DFT results

orthorhombic RhOsLaB$_2$ in F222, no. 22
functional: r2SCAN meta-GGA
unscreened plasma energy of free electrons: 2.88 eV
least unscreened plasma energy over polarisations: 2.46 eV
lowest plasmon: 15.46 eV
sunlight absorbed by an opaque piece: 52 %
daylight through a 10 nm film: 24 %
width of hyperbolic range: 0.00 eV

tetragonal lanthanum aluminum germanide in I4$_1$md, no. 109, isolated Zn impurity
functional: r2SCAN meta-GGA
remark: it replaces Al; with a chemical potential of -0.53 eV for the replaced atom
heat of solution from its element: -0.67 eV

triclinic V$_4$CrNiO$_{12}$ in P1, no. 1
functional: r²SCAN+U
effective density of valence states at 300 K: 1.2e+20 per cm³
distance to the next valence band of its spin: 1.46 eV
distance to the valence top of the other spin: 2.27 eV

Sc3Rh2Zn in P4/mmm
functional: r2SCAN meta-GGA
calculated band gap: 0.00 eV

HfZr2Ga9 in P4/mmm
functional: r2SCAN meta-GGA
calculated band gap with spin-orbit coupling: 0.00 eV

YTiGe4 in Amm2
functional: r2SCAN meta-GGA
colour CIELAB (L*): 78
colour CIELAB (a*): -1
colour CIELAB (b*): 0.00
colour CIELAB (C*): 1

tetragonal Ga$_2$InGe$_2$ in I4/mmm, no. 139
functional: r2SCAN meta-GGA
field gradient Vzz (In): -3.12 ×10²¹ V/m²
field gradient's asymmetry (In): 0.00
quadrupole coupling size (In): 58.2 MHz
highest NQR line (In): 9.69 MHz
field gradient Vzz (Ga): -1.07 ×10²¹ V/m²
field gradient's asymmetry (Ga): 0.00

tetragonal ordered Cd$_{0.25}$Hg$_{0.75}$TlCl in I-42m, no. 121
functional: DFT (PBEsol)
density of states within about 0.4 eV of the Fermi level: 0.079 states/eV per atom
highest zone-centre vibration of the computed cell: 110.7 cm⁻¹
energy of mixing from HgTlCl and CdTlCl in the P4/nmm structure: -4.577 meV/atom